| Crystal | Symmetry | System | Theory | Remark | Result |
|---|---|---|---|---|---|
| A15 Nb3Sn | Pm-3n | +1% biaxial strain in the (001) plane | MACE-MPA-0 (machine-learned potential) | - | strain energy per atom 2.972 meV/atom; average in-plane stress (σxx + σyy)/2 (tensile > 0) 2.517 GPa |
| tetragonal Tl2Ra3O5Cl2 | I4/mmm | - | DFT-r2SCAN | - | absorption cross section per unit volume of a small sphere in water from 400 to 700 nm 5.0 μm²/μm³; absorption cross section per unit volume of a small sphere in water from 700 to 1350 nm 2.8 μm²/μm³ |
| orthorhombic MgZrO3 | Pnma | - | DFT (LDA) | doubtful: it includes the strain energy of another functional's geometry | ΔEf -3.44 eV/atom |
| monoclinic CsSrDySe3 | P2_1/c | substitutional As impurity at the Se site | r2SCAN, against HSE06's band edges | 4f levels left out | dopant acceptor ionization energy EA − EV 1.15 eV; ionization energy of the deepest defect level, measured from the nearer band edge 1.15 eV |
| orthorhombic Ti3Zn | Pmmn | - | DFT-r2SCAN | - | ε′(633 nm) -0.78; imaginary dielectric function ε2(633 nm) 25 |
| monoclinic Cs2AgU2S6 | C2/m | - | r2SCAN+rVV10 | - | V/N 30.4 Å^3/atom |
| orthorhombic Sr2CuZn5 | Cmcm | - | DFT-r2SCAN | - | V/N 21.1 Å^3/atom |
| AgNb2O6 | P21/c | - | DFT-r2SCAN | - | electron effective mass for density of states calculations 8.2 m0; Nc at room temperature 5.9e+20 cm^-3; spacing of the two lowest conduction bands in the spin channel of the CBM 0.00 eV; valence-band hole effective mass 5.7 m0; valence-band density-of-states effective mass 10 m0; NV (300 K) 8.1e+20 cm^-3 |
| Ba2ZnBiSb | P21/m | - | r2SCAN+rVV10 | - | V/N 36.6 Å^3/atom |
| ottemannite Sn2S3 | Pnma | holes | r2SCAN + SOC | The undoped crystal's own electrons and holes change the coefficient by 10 μV/K or more up to 10¹⁹ per cm³ at 900 K, and the second set's often at heavier doping and lower temperature too. Those values hang on the gap, and on giving electrons and holes the same relaxation time. r2SCAN usually makes a gap too narrow. HSE06 gives these bands a gap of 1.23 eV | Seebeck coefficient α for a doping density of 1e+18/cm³ at 900 K 46 uV/K; Seebeck coefficient α for a doping density of 1e+19/cm³ at 900 K 426 uV/K; Seebeck coefficient α for a doping density of 1e+20/cm³ at 900 K 272 uV/K; Seebeck coefficient α for a doping density of 1e+21/cm³ at 900 K 86 uV/K |
| tetragonal ScGa2AlN4 | I-4 | - | DFT-PBEsol | - | ΔEf -1.02 eV/atom |
| rhombohedral Sr2AuAs | R-3m | - | r2SCAN+rVV10 | - | V/N 31.6 Å^3/atom |
| tetragonal Ca5MgCu | P4/mmm | - | DFT-r2SCAN | - | Cu NQCC (absolute value) 14.9 MHz; highest NQR transition frequency for Cu 7.44 MHz |
| monoclinic Na2Cu2TeO6 | C2/m | at 300 K | DFT-r2SCAN | - | percentage ratio of third-order to harmonic forces under classical thermal sampling 15; four-phonon share of heat-carrying phonon scattering in per cent 9; percentage contribution of tunneling to thermal conductivity 5 |
| UTiF6 | Immm | - | r2SCAN+U | - | energy above hull (E_hull) 92 meV/atom; crystal density 4.16 g/cc |
| triclinic C18H20N2O14S2 | P-1 | - | DFT-HSE06 | - | calculated electronic band gap 2.34 eV |